Simulation summary

r2SCAN+rVV10 run on Ba₁₀Bi₄O₃(101) surface [I4/mmm, no. 139], top layer a half-occupied layer of BaO, then Ba, BaO and Ba and, on the other side, top layer a half-occupied layer of BaO, then Ba and Bi finished: mean surface energy = 0.54 J/m², mean tensile surface stress averaged over directions = 0.8 N/m
r2SCAN run on V5SiB2 [I4/mcm], (110) surface, ending in 2 V over V2Si2 and, on the other side, ending in B over V4B2 finished: mean surface energy = 3.41 J/m², mean tensile surface stress averaged over directions = 1.7 N/m
r2SCAN run on ordered ScTiSb₀.₅As₀.₅(101) surface [I4mm, no. 107], top layer Sc, then As and, on the other side, top layer Ti, then Sc finished: mean surface energy = 1.54 J/m², mean tensile surface stress averaged over directions = 0.6 N/m
r2SCAN run on ivsite (Na₃(HSO₄)(SO₄)), (010) surface plane, top layer a half-occupied layer of Na, then O finished: mean surface energy = 0.47 J/m², filled surface states above valence top = 0.33 eV, mean tensile surface stress averaged over directions = -0.2 N/m
r2SCAN+rVV10 run on CdIn₄P₄S(011̄20) surface [R3m, no. 160], top layer CdIn₄P₄S, then CdIn₄P₄S finished: mean surface energy = 0.80 J/m², mean tensile surface stress averaged over directions = 0.4 N/m
r2SCAN run on Sc₄AgGaAl₂(101̄1) surface [R3̄m, no. 166], top layer Ag, then Sc and, on the other side, top layer Sc, then Al, Sc and Ga finished: mean surface energy = 1.54 J/m², mean tensile surface stress averaged over directions = 1.4 N/m
r2SCAN+rVV10 run on CuHg₂GaTe₄(110) surface [I4̄, no. 82], top layer Te, then HgGa and, on the other side, top layer Te, then CuHg finished: mean surface energy = 0.41 J/m², mean tensile surface stress averaged over directions = 0.3 N/m
r2SCAN run on Ba₃Nb₆Si₄O₂₆(0001) surface [P6̄2m, no. 189], top layer Ba₃O₃, then 6 O and, on the other side, top layer 6 O, then 3 Nb finished: mean surface energy = 1.06 J/m², filled surface states above valence top = 1.36 eV, mean tensile surface stress averaged over directions = 1.3 N/m
r2SCAN run on EuHg [Pm-3m], (111) surface, ending in Hg over Eu and, on the other side, ending in Eu over Hg finished: mean surface energy = 0.76 J/m², mean tensile surface stress averaged over directions = 0.5 N/m
r2SCAN run on perovskite-type YRh₃B(110) surface, top layer YRhB, then 2 Rh and, on the other side, top layer 2 Rh, then YRhB finished: mean surface energy = 2.26 J/m², mean tensile surface stress averaged over directions = 1.4 N/m
r2SCAN run on IrPt3Si4 [Pm], (011) surface, ending in 2 Si over 2 Pt and, on the other side, ending in 2 Si over IrPt finished: mean surface energy = 1.47 J/m², mean tensile surface stress averaged over directions = 0.4 N/m
r2SCAN run on L12 Mn₃Ir(110) surface, top layer 2 Mn, then MnIr and, on the other side, top layer MnIr, then 2 Mn finished: mean surface energy = 2.18 J/m², mean tensile surface stress averaged over directions = 1.2 N/m